Calculated properties

Formula & Space group & System & Functional & Result \\
\hline
triclinic Ag$_{8}$Cd$_{3}$Zn$_{12}$Ga$_{8}$SnS$_{32}$ & P1, #1 & - & a learned potential, harmonic, on a structure that the potential relaxed and DFT didn't & upper edge divided by lower edge of the lowest-frequency gap in the phonon spectrum computed with a machine-learning force field (1 without a gap) 1.18; zero-point energy from a machine-learned potential 37.7 meV atom⁻¹; vibrational contribution to the entropy at T = 298 K (ML potential) 2074 J/(mol K) \\
Ti7Ge & P-6m2 & - & PET-OMat, harmonic, on a structure that the potential relaxed and DFT didn't & upper edge divided by lower edge of the lowest-frequency gap in the phonon spectrum computed with a machine-learning force field (1 without a gap) 1; zero-point energy from a machine-learned potential 34.3 meV atom⁻¹; vibrational contribution to the entropy at T = 298 K (ML potential) 240.0 J/(mol K) \\
tetragonal CaIr$_{2}$O$_{5}$ & P4$_{2}$/mnm, #136 & - & PET-OMat, harmonic, on a structure that the potential relaxed and DFT didn't & upper edge divided by lower edge of the lowest-frequency gap in the phonon spectrum computed with a machine-learning force field (1 without a gap) 1.1; zero-point energy from a machine-learned potential 67.3 meV atom⁻¹; vibrational contribution to the entropy at T = 298 K (ML potential) 150.4 J/(mol K) \\
triclinic CaNiMoO$_{4}$(O$_{2}$) & P$\bar{1}$, #2 & - & PET-OMat, harmonic, on a structure that the potential relaxed and DFT didn't & upper edge divided by lower edge of the lowest-frequency gap in the phonon spectrum computed with a machine-learning force field (1 without a gap) 1.03; zero-point energy from a machine-learned potential 66.1 meV atom⁻¹; vibrational contribution to the entropy at T = 298 K (ML potential) 185.4 J/(mol K) \\
trigonal ZrTa$_{2}$S$_{6}$ & P$\bar{3}$1m, #162 & - & a learned potential, harmonic, on a structure that the potential relaxed and DFT didn't & upper edge divided by lower edge of the lowest-frequency gap in the phonon spectrum computed with a machine-learning force field (1 without a gap) 1.18; zero-point energy from a machine-learned potential 41.8 meV atom⁻¹; vibrational contribution to the entropy at T = 298 K (ML potential) 262.8 J/(mol K) \\
monoclinic CuNOF$_{4}$ & Cc, #9 & - & a learned potential, harmonic, on a structure that the potential relaxed and DFT didn't & upper edge divided by lower edge of the lowest-frequency gap in the phonon spectrum computed with a machine-learning force field (1 without a gap) 1.06; zero-point energy from a machine-learned potential 69.5 meV atom⁻¹; vibrational contribution to the entropy at T = 298 K (ML potential) 184.1 J/(mol K) \\
triclinic ordered ScSn$_{0.5}$Si$_{0.5}$Se$_{3}$ & P$\bar{1}$, #2 & - & PET-MAD, harmonic, on a structure that the potential relaxed and DFT didn't & upper edge divided by lower edge of the lowest-frequency gap in the phonon spectrum computed with a machine-learning force field (1 without a gap) 1.43; zero-point energy from a machine-learned potential 30.7 meV atom⁻¹; vibrational contribution to the entropy at T = 298 K (ML potential) 180.5 J/(mol K) \\
tetragonal AlAsO$_{4}$ & I$\bar{4}$, #82 & - & a learned potential, harmonic, on a structure that the potential relaxed and DFT didn't & upper edge divided by lower edge of the lowest-frequency gap in the phonon spectrum computed with a machine-learning force field (1 without a gap) 1.03; zero-point energy from a machine-learned potential 89.1 meV atom⁻¹; vibrational contribution to the entropy at T = 298 K (ML potential) 103.8 J/(mol K) \\
Cu2Co3O4 & Pca21 & - & PET-OMat, harmonic, on a structure that the potential relaxed and DFT didn't & upper edge divided by lower edge of the lowest-frequency gap in the phonon spectrum computed with a machine-learning force field (1 without a gap) 1.18; zero-point energy from a machine-learned potential 51.9 meV atom⁻¹; vibrational contribution to the entropy at T = 298 K (ML potential) 233.1 J/(mol K) \\
tetragonal AgZnGaSe$_{3}$ & I$\bar{4}$2d, #122 & - & a learned potential, harmonic, on a structure that the potential relaxed and DFT didn't & upper edge divided by lower edge of the lowest-frequency gap in the phonon spectrum computed with a machine-learning force field (1 without a gap) 1.05; zero-point energy from a machine-learned potential 27.8 meV atom⁻¹; vibrational contribution to the entropy at T = 298 K (ML potential) 229.8 J/(mol K) \\
trigonal InGeSb & P3, #143 & - & a learned potential, harmonic, on a structure that the potential relaxed and DFT didn't & upper edge divided by lower edge of the lowest-frequency gap in the phonon spectrum computed with a machine-learning force field (1 without a gap) 1; zero-point energy from a machine-learned potential 26.5 meV atom⁻¹; vibrational contribution to the entropy at T = 298 K (ML potential) 118.8 J/(mol K) \\
monoclinic MnAl$_{7}$Nb$_{8}$O$_{31}$F & Pm, #6 & element: F & a learned potential, harmonic, on a structure that the potential relaxed and DFT didn't & upper edge divided by lower edge of the lowest-frequency gap in the phonon spectrum computed with a machine-learning force field (1 without a gap) 1; zero-point energy from a machine-learned potential 79.5 meV atom⁻¹; vibrational contribution to the entropy at T = 298 K (ML potential) 739 J/(mol K); fluorine phonon band centre from a machine-learned interatomic potential 293 cm-1; single-axis rms vibrational amplitude of fluorine at 298 K with a machine learning interatomic potential 0.155 angstrom \\
monoclinic NiW$_{2}$O$_{7}$ & C2/c, #15 & - & PET-OMat, harmonic, on a structure that the potential relaxed and DFT didn't & upper edge divided by lower edge of the lowest-frequency gap in the phonon spectrum computed with a machine-learning force field (1 without a gap) 1.21; zero-point energy from a machine-learned potential 70.8 meV atom⁻¹; vibrational contribution to the entropy at T = 298 K (ML potential) 185 J/(mol K) \\
LaTi4Pd2 & P4/nmm & - & a learned potential, harmonic, on a structure that the potential relaxed and DFT didn't & upper edge divided by lower edge of the lowest-frequency gap in the phonon spectrum computed with a machine-learning force field (1 without a gap) 1; zero-point energy from a machine-learned potential 30.6 meV atom⁻¹; vibrational contribution to the entropy at T = 298 K (ML potential) 243.6 J/(mol K) \\
rhombohedral Mn$_{3}$WO$_{6}$ & R$\bar{3}$, #148 & - & a learned potential, harmonic, on a structure that the potential relaxed and DFT didn't & upper edge divided by lower edge of the lowest-frequency gap in the phonon spectrum computed with a machine-learning force field (1 without a gap) 1.1; zero-point energy from a machine-learned potential 60.4 meV atom⁻¹; vibrational contribution to the entropy at T = 298 K (ML potential) 218 J/(mol K) \\
rhombohedral Ta$_{3}$W$_{2}$B$_{12}$ & R$\bar{3}$m, #166 & - & a learned potential, harmonic, on a structure that the potential relaxed and DFT didn't & upper edge divided by lower edge of the lowest-frequency gap in the phonon spectrum computed with a machine-learning force field (1 without a gap) 2.19; zero-point energy from a machine-learned potential 93.6 meV atom⁻¹; vibrational contribution to the entropy at T = 298 K (ML potential) 238 J/(mol K) \\
orthorhombic La$_{11}$Ni$_{4}$Zn$_{9}$ & Cmmm, #65 & - & a learned potential, harmonic, on a structure that the potential relaxed and DFT didn't & upper edge divided by lower edge of the lowest-frequency gap in the phonon spectrum computed with a machine-learning force field (1 without a gap) 1; zero-point energy from a machine-learned potential 18.1 meV atom⁻¹; vibrational contribution to the entropy at T = 298 K (ML potential) 1102 J/(mol K) \\
Ba2Sn3O8 & C2/m & - & a learned potential, harmonic, on a structure that the potential relaxed and DFT didn't & upper edge divided by lower edge of the lowest-frequency gap in the phonon spectrum computed with a machine-learning force field (1 without a gap) 1; zero-point energy from a machine-learned potential 61.6 meV atom⁻¹; vibrational contribution to the entropy at T = 298 K (ML potential) 282 J/(mol K) \\
half-Heusler MgCuSn & - & - & a learned potential, harmonic, on a structure that the potential relaxed and DFT didn't & upper edge divided by lower edge of the lowest-frequency gap in the phonon spectrum computed with a machine-learning force field (1 without a gap) 1.27; zero-point energy from a machine-learned potential 28.9 meV atom⁻¹; vibrational contribution to the entropy at T = 298 K (ML potential) 104.7 J/(mol K) \\
La2V2Ge3 & Pm & - & PET-OMat, harmonic, on a structure that the potential relaxed and DFT didn't & upper edge divided by lower edge of the lowest-frequency gap in the phonon spectrum computed with a machine-learning force field (1 without a gap) 1; zero-point energy from a machine-learned potential 27.3 meV atom⁻¹; vibrational contribution to the entropy at T = 298 K (ML potential) 256.2 J/(mol K) \\
monoclinic ZnAl$_{2}$SnO$_{6}$ & Cm, #8 & - & PET-MAD, harmonic, on a structure that the potential relaxed and DFT didn't & upper edge divided by lower edge of the lowest-frequency gap in the phonon spectrum computed with a machine-learning force field (1 without a gap) 1; zero-point energy from a machine-learned potential 77.6 meV atom⁻¹; vibrational contribution to the entropy at T = 298 K (ML potential) 151 J/(mol K) \\
orthorhombic Sn$_{2}$WO$_{4}$ & Pnc2, #30 & - & PET-MAD, harmonic, on a structure that the potential relaxed and DFT didn't & upper edge divided by lower edge of the lowest-frequency gap in the phonon spectrum computed with a machine-learning force field (1 without a gap) 1; zero-point energy from a machine-learned potential 52.4 meV atom⁻¹; vibrational contribution to the entropy at T = 298 K (ML potential) 193.9 J/(mol K) \\
orthorhombic Ru$_{3}$Te$_{5}$ & Cmc2$_{1}$, #36 & - & PET-MAD, harmonic, on a structure that the potential relaxed and DFT didn't & upper edge divided by lower edge of the lowest-frequency gap in the phonon spectrum computed with a machine-learning force field (1 without a gap) 1; zero-point energy from a machine-learned potential 28.2 meV atom⁻¹; vibrational contribution to the entropy at T = 298 K (ML potential) 279.2 J/(mol K) \\
Ti2(CN2)N2 & P-3m1 & - & PET-MAD, harmonic, on a structure that the potential relaxed and DFT didn't & upper edge divided by lower edge of the lowest-frequency gap in the phonon spectrum computed with a machine-learning force field (1 without a gap) 1.12; zero-point energy from a machine-learned potential 96.9 meV atom⁻¹; vibrational contribution to the entropy at T = 298 K (ML potential) 105.7 J/(mol K) \\
orthorhombic Ba$_{2}$Al$_{2}$Te$_{5}$ & Pbca, #61 & - & PET-MAD, harmonic, on a structure that the potential relaxed and DFT didn't & upper edge divided by lower edge of the lowest-frequency gap in the phonon spectrum computed with a machine-learning force field (1 without a gap) 1.65; zero-point energy from a machine-learned potential 24.0 meV atom⁻¹; vibrational contribution to the entropy at T = 298 K (ML potential) 391.5 J/(mol K) \\
triclinic NaBa$_{15}$Sr$_{7}$GdAs$_{16}$ & P1, #1 & - & a learned potential, harmonic, on a structure that the potential relaxed and DFT didn't & upper edge divided by lower edge of the lowest-frequency gap in the phonon spectrum computed with a machine-learning force field (1 without a gap) 1; zero-point energy from a machine-learned potential 19.2 meV atom⁻¹; vibrational contribution to the entropy at T = 298 K (ML potential) 1836 J/(mol K) \\
Sn3SiO5 & C2 & - & PET-MAD, harmonic, on a structure that the potential relaxed and DFT didn't & upper edge divided by lower edge of the lowest-frequency gap in the phonon spectrum computed with a machine-learning force field (1 without a gap) 1.08; zero-point energy from a machine-learned potential 63.6 meV atom⁻¹; vibrational contribution to the entropy at T = 298 K (ML potential) 215.1 J/(mol K) \\
monoclinic Al$_{2}$GeO$_{5}$ & C2/c, #15 & - & a learned potential, harmonic, on a structure that the potential relaxed and DFT didn't & upper edge divided by lower edge of the lowest-frequency gap in the phonon spectrum computed with a machine-learning force field (1 without a gap) 1; zero-point energy from a machine-learned potential 91.3 meV atom⁻¹; vibrational contribution to the entropy at T = 298 K (ML potential) 91.2 J/(mol K) \\
MgSi3 & P21/m & - & PET-MAD, harmonic, on a structure that the potential relaxed and DFT didn't & upper edge divided by lower edge of the lowest-frequency gap in the phonon spectrum computed with a machine-learning force field (1 without a gap) 1; zero-point energy from a machine-learned potential 54.7 meV atom⁻¹; vibrational contribution to the entropy at T = 298 K (ML potential) 84.4 J/(mol K) \\
Ba3Mo2O9 & R-3c & - & a learned potential, harmonic, on a structure that the potential relaxed and DFT didn't & upper edge divided by lower edge of the lowest-frequency gap in the phonon spectrum computed with a machine-learning force field (1 without a gap) 1.11; zero-point energy from a machine-learned potential 61.2 meV atom⁻¹; vibrational contribution to the entropy at T = 298 K (ML potential) 337 J/(mol K) \\
Nb2OTe2 & P21/m & - & PET-MAD, harmonic, on a structure that the potential relaxed and DFT didn't & upper edge divided by lower edge of the lowest-frequency gap in the phonon spectrum computed with a machine-learning force field (1 without a gap) 1.05; zero-point energy from a machine-learned potential 38.2 meV atom⁻¹; vibrational contribution to the entropy at T = 298 K (ML potential) 161.0 J/(mol K) \\
trigonal MnGeTeO$_{6}$ & P$\bar{3}$1c, #163 & - & PET-OMat, harmonic, on a structure that the potential relaxed and DFT didn't & upper edge divided by lower edge of the lowest-frequency gap in the phonon spectrum computed with a machine-learning force field (1 without a gap) 1.07; zero-point energy from a machine-learned potential 70.6 meV atom⁻¹; vibrational contribution to the entropy at T = 298 K (ML potential) 160.2 J/(mol K) \\